First-principles data

Q: What does DFT-PBE give for Ta6Mn4Al5 (space group P42/mnm)?
A: The unit cell volume is 468.6 Å³ and the number of formula units Z is 2.

Q: What does SevenNet-0 (machine-learned potential) give for Pb2ZnSTe2 (space group I4/mmm)?
A: The unit cell volume (12 atoms) is 383.8 Å³ and the volume per atom is 31.98 Å³.

Task: estimate the CHGNet 0.3.0 (machine-learned potential) result for L10-ordered MnGa.
Answer: unit cell volume 27.36 Å³, number of formula units Z 1 and volume per atom 13.68 Å³

Task: estimate the DFT-r2SCAN result for Y2O2BrCl (space group R3m).
Answer: unit cell volume (hexagonal axes) 372.2 Å³ and number of formula units Z 3

Task: estimate the r2SCAN+rVV10 result for Rb2MnBr6 (space group Fm-3m).
Answer: unit cell volume (36 atoms) 1088 Å³

Q: What does DFT-r2SCAN give for NiFeS4 (space group P21/c)?
A: The unit cell volume (Z = 2) is 170.4 Å³ and the volume per atom is 14.20 Å³.

Q: What does r2SCAN+rVV10 give for Ca2SbI (space group R-3m)?
A: The unit cell volume (hexagonal axes, 12 atoms) is 410.0 Å³.

Q: What does r2SCAN+SOC give for BaLaSb (space group I4/mmm)?
A: The unit cell volume is 464.1 Å³, the number of atoms in the cell is 12 and the volume per atom is 38.67 Å³.